Ba2ScAlO5 in Imma
functional: SCAN+rVV10
calculated smallest valence-to-conduction band gap at the same k-point: 3.614 eV